Computed values

Formula & Method & Remark & Mass density (ρ) [g/cm^3] & Elastic modulus [GPa] & Average cation coordination & Average bond length d$_{avg}$ [Å] & ΔE$_{form}$ [eV atom⁻¹] \\
\hline
(Nb$_{0.53}$Ta$_{0.47}$)$_2$O$_5$ glass & r2SCAN+rVV10 & a learned potential made the glass & 5.575 & 72.535 & 5.560 & 1.955 & -2.911 \\